{"formula": "Cu2ZnAlS4", "sg": "I-42m", "xc": "r2SCAN", "G-modulus [GPa]": 30.1, "Young's modulus of elasticity [GPa]": 80.6, "Poisson's ratio (μ)": 0.34, "mass per unit volume [g/cc]": 3.91, "inverse volume compressibility [GPa]": 83.7, "AU": 1.1}
{"formula": "Mg₂MnNbO₆", "sg": "P1", "xc": "r2SCAN+U", "mean on-site force constant Φii of Mg [N/m]": 166, "mean on-site force constant Φii of Mn [N/m]": 298, "mean on-site force constant Φii of Nb [N/m]": 480, "mean on-site force constant Φii of O [N/m]": 209}
{"formula": "La₃Se₂S", "sg": "Immm", "xc": "r2SCAN+rVV10", "unscreened intraband plasma energy [eV]": 5.10, "smallest principal Drude plasma energy ħω_p [eV]": 4.49, "energy of the lowest plasmon mode [eV]": 11.60, "−ε′/ε″ (633 nm)": 0.88, "solar absorptance αs (opaque) [%]": 41, "VLT (10 nm film) [%]": 73}
{"formula": "RbAuTe", "sg": "Pmma", "case": "for T = 300 K", "xc": "r2SCAN+rVV10", "lattice thermal conductivity κL [W/(m K)]": 0.63, "κ_lat without phonon-isotope scattering [W/(m K)]": 0.63, "κ_lat (grain size 100 nm) [W/(m K)]": 0.52, "thermal diffusivity of the lattice [mm²/s]": 0.55, "constant-volume volumetric heat capacity ρc_v [MJ/(m³ K)]": 1.15, "heat-capacity-weighted phonon–phonon linewidth in per cent of frequency": 4.9}
{"formula": "Sr2Zn3InGe4", "sg": "P-4m2", "xc": "r2SCAN", "plasma energy ħω_p [eV]": 4.96, "√⟨v_F²⟩ [×10⁵ m/s]": 10.6, "electrical resistivity times electron MFP [×10⁻¹⁶ Ω m²]": 24.1, "ωp,min [eV]": 0.93, "maximum Drude plasma frequency [eV]": 6.03, "resistivity × MFP along the best axis [×10⁻¹⁶ Ω m²]": 16.4}
{"formula": "Sc₆NbTe₂", "sg": "P6̄2m", "xc": "r2SCAN", "volume [Å^3/atom]": 23.4}
{"formula": "CdMnAl₄Se₈", "sg": "P4̄", "xc": "r2SCAN+rVV10", "net magnetization [μ_B/atom]": 0.00}
{"formula": "Ag₂InSnTe₄", "sg": "I4̄2m", "xc": "r2SCAN+rVV10", "VLT (10 nm film) [%]": 59, "hyperbolic bandwidth [eV]": 0.26, "mean interband ε″ (800–2500 nm)": 4.8}
{"formula": "wurtzite zinc(II) sulfide", "sg": "P6₃mc", "case": "valence-band holes", "xc": "r2SCAN + spin-orbit coupling", "(PF/τ)_max (300 K, abs(S) ≥ 100 μV/K) [×10¹⁰ W/(m K² s)]": 10}
{"formula": "TiNb₂Co₂NiSi₃", "sg": "Pnma", "case": "(111) slab, nonmagnetic calculation", "xc": "r2SCAN", "specific surface energy [J/m^2]": 2.70}
{"formula": "MnTiTe₃", "sg": "R3̄", "xc": "r2SCAN + spin-orbit coupling", "local orbital moment on Ti for spin quantisation along the a axis [Bohr magnetons]": -0.002}
{"formula": "Ba₃Nb₂O₇", "sg": "I4/mmm", "xc": "r2SCAN", "K0 [GPa]": 142}
{"formula": "FeSi₂ (iron disilicide)", "sg": "P4/mmm", "case": "double counting: fixed, bands: r2scan, kelvin: 600", "xc": "r2SCAN+DMFT at 600 K with a fixed double counting, paramagnetic", "gap in the paramagnetic DMFT spectral function [eV]": 0.0, "DMFT mass enhancement 1/Z": 1.30, "electronic specific heat coefficient γ per formula unit from dynamical mean-field theory [mJ/(mol K²)]": 2.3, "long-time local moment from DMFT [Bohr magnetons]": 0.10, "maximum root-mean-square z component of the instantaneous local moment in DMFT [Bohr magnetons]": 1.54, "experiment": "FeSi2 (β, Cmce): band gap = 0.83 eV (single crystal, indirect, p-type, extrapolated to 0 K, exciton binding energy of 12.6 meV assumed, optical absorption)"}
{"formula": "Nb6InSn", "sg": "Pm-3", "xc": "r2SCAN", "Nb 4d contribution to N(EF) in states per eV per Nb atom": 1.66, "In 5s contribution to N(EF) in states per eV per In atom": 0.035, "In 5p contribution to N(EF) in states per eV per In atom": 0.52, "Sn 5s contribution to N(EF) in states per eV per Sn atom": 0.039, "Sn 5p contribution to N(EF) in states per eV per Sn atom": 0.38}
{"formula": "FrAg(NO3)2", "sg": "C2/m", "xc": "r2SCAN + spin-orbit coupling", "spin splitting ΔEVB [meV]": 0.00, "valence-band spin-splitting strength αv [eV Å]": 0.00, "magnitude of the conduction-band spin splitting [meV]": 0.00, "spin-splitting coefficient αCB [eV Å]": 0.00}
{"formula": "MnRhIrGa", "sg": "F4̄3m", "xc": "r2SCAN", "K0 [GPa]": 218}
{"formula": "LaY7Sc2", "sg": "Immm", "xc": "r2SCAN", "net magnetization [μ_B/atom]": 0.00}
{"formula": "MgGa2SnN4", "sg": "Pmm2", "case": "-1.2% uniaxial strain along [010]", "xc": "DD-RSH-CAM", "theoretical band gap [eV]": 1.89}
{"formula": "Ni₃Sb/AlAs (001) interface", "xc": "r2SCAN with HSE06 band edges", "remark": "this method failed its lab check", "Schottky barrier height for electrons [eV]": 0.99, "Schottky barrier height for holes [eV]": 1.01}
{"formula": "Hf2SnC MAX phase", "sg": "P63/mmc", "xc": "SCAN", "ΔEf [eV atom⁻¹]": -0.82}
{"formula": "Pd₅Ag₂Te", "sg": "I4mm", "case": "+2.4% strain along [001], no Poisson relaxation", "xc": "optB88-vdW", "theoretical band gap [eV]": 0.00}
{"formula": "Cu₂ZnSnS₄ (copper zinc tin sulphide)", "sg": "I4̄", "case": "substitutional Sb impurity at the Sn site", "xc": "r2SCAN with HSE06 band edges", "ZPL energy for hole capture by the 0 charge state [eV]": 0.67, "Franck–Condon shift for hole capture at charge 0 [eV]": 0.14, "⟨ħω⟩ (h⁺ capture, initial q = 0) [meV]": 29, "lower-bound estimate of the Huang–Rhys parameter S for hole trapping in charge state 0": 4.7, "ΔEb (classical, nonradiative hole capture, q = 0) [eV]": 0.52, "peak photon energy emitted if hole capture by the 0 charge state is radiative [eV]": 0.53}
{"formula": "fcc platinum", "case": "[111] axis strained uniaxially by +1%", "xc": "PBEsol", "product of resistivity and electron mean free path in the ab plane [10⁻¹⁶ Ω m²]": 3.392, "(ρλ)_c [10⁻¹⁶ Ω m²]": 3.574, "total energy per atom referenced to zero strain [meV atom⁻¹]": 0.953, "applied uniaxial stress (σ > 0 for tension) [GPa]": 2.125}
{"formula": "SrSnO₃ (strontium tin oxide)", "sg": "Imma", "case": "substitutional La impurity at the Sr site, growth conditions giving the lowest defect formation energy", "xc": "r2SCAN with HSE06 band edges", "remark": "further charges may be stable; The perfect crystal gains by a distortion that a defect or a carrier set off in another calculation, so it is probably unstable at 0 K, and these numbers are for the undistorted form", "energy of defect formation with the Fermi level at the gap centre [eV]": -1.33}